Calculated properties

Cu2SiTe4 [P-42m] was studied in r2SCAN+rVV10, where its plasma frequency equals 3.44 eV, its rms Fermi velocity equals 4.22 ×10⁵ m/s, its resistivity times mean free path equals 19.1 ×10⁻¹⁶ Ω m², its lowest plasma frequency equals 3.32 eV, its highest plasma frequency equals 3.68 eV and its resistivity times mean free path along best axis equals 16.5 ×10⁻¹⁶ Ω m².

Within r2SCAN, MnPd7As2Te2 [I4/mmm] is found to have a plasma frequency of 4.56 eV, a rms Fermi velocity of 6.12 ×10⁵ m/s, a resistivity times mean free path of 15.8 ×10⁻¹⁶ Ω m², a lowest plasma frequency of 2.73 eV, a highest plasma frequency of 5.23 eV and a resistivity times mean free path along best axis of 12.2 ×10⁻¹⁶ Ω m².